Computed values

| Crystal | Space group | Method | εs |
|---|---|---|---|
| monoclinic SrLaZnRuO6 | Pc | r²SCAN and HSE06 | 26 |